DFT results

Q: What does r2SCAN+rVV10 with HSE06 band edges give for the C15 ScNi2 (100)/scheelite-type ZrGeO4 (001) interface (remark: this method failed a lab check: a barrier's change between two metals on one substrate)?
A: The electron Schottky barrier is 1.66 eV and the hole Schottky barrier is 4.16 eV.

Task: estimate the r²SCAN result for Sc2Pd8Te in P4/mmm.
Answer: mean Sc Bader volume 9.9 Å^3, mean Pd Bader volume 17.9 Å^3 and mean Te Bader volume 20.9 Å^3

Q: What does GGA-PBEsol give for Na2Ti4O9 in C2/m?
A: The cell volume per atom is 11.5 Å³/atom.

Q: What does r2SCAN with HSE06 band edges give for the a-HfO2–Al3Mo interface (remark: a learned potential made the glass; doubtful)?
A: The hole Schottky barrier is 4.416 eV.

Q: What does r2SCAN+rVV10 give for post-perovskite CaPtO3 (010) covered by wurtz-stannite Cu2MgSiS4 (010)?
A: The minimum interfacial distance is 2.05 Å.

Task: estimate the r2SCAN+U result for Ba10Co7Ir3O30 in Cm.
Answer: crystallographic density D_x 6.98 g/cm^3 and formation enthalpy with spin-orbit coupling -1.953 eV per atom

Q: What does HSE give for the Pt 4f7/2 XPS peak of PtTe in R-3m?
A: The E_B referred to the Fermi level is 70.54 eV.

Task: estimate the HSE result for Fr2ZnSe2 in Ibam.
Answer: calculated electronic band gap 2.72 eV

Task: estimate the r²SCAN result for WNi6Zn in P4/mmm.
Answer: Drude plasma energy ħΩ_p 2.19 eV, rms Fermi velocity ⟨v_F²⟩^(1/2) 3.96 ×10⁵ m/s, ρ_0λ product 45.4 ×10⁻¹⁶ Ω m², minimum plasma frequency 2.11 eV, maximum plasma energy ħω_p 2.23 eV and ρ × λ (best axis) 44.7 ×10⁻¹⁶ Ω m²

Q: What does r2SCAN shifted to the HSE06 gap+SOC give for La5AgTe8 in I-4?
A: The RI at 589 nm (polarization ⊥ c) is 4.25 and the n_c(589 nm) is 4.04.

Q: What does r²SCAN give for Ba2Ti11O24 in P1?
A: The average ħω_LO is 80 meV.

Task: estimate the r²SCAN result for a V5Cr4(110) slab in I4/mmm (12.3 Å thick layer).
Answer: mean nearest-neighbour distance 2.454 Å, film thickness t from the outermost nuclear positions 10.15 Å and shortest interatomic distance 2.436 Å